Simulation summary

Crystal & Space group & Method & Remark & Result \\
\hline
ordered BaPdSi$_{1.5}$Ge$_{1.5}$ & C2 & vdW-DF2 & - & unit cell volume 471.5 Å³; number of atoms in the cell 20 \\
K$_2$Pb$_2$Te$_3$ & I2$_1$3 & r2SCAN+rVV10 & - & unit cell volume 990.1 Å³; number of atoms in the cell 28 \\
Nb$_4$MoNi & P4/mmm & DFT (PBEsol) & - & unit cell volume (Z = 1) 95.88 Å³ \\
PbSiCSn & C2 & DFT (PBEsol) & doubtful: it relaxed to a cell whose proportions differ from the given one's by over 8% & unit cell volume 332.5 Å³; number of formula units Z 4; volume per atom 20.78 Å³ \\